{"compound": "La2ZnGa", "space_group": "P4/mmm, #123", "method": "r²SCAN", "shear modulus [GPa]": 25.7, "Young's modulus [GPa]": 65.9, "Poisson ratio": 0.28, "density [g/cm³]": 6.42, "hydrostatic bulk modulus [GPa]": 50.9, "universal anisotropy index": 0.75}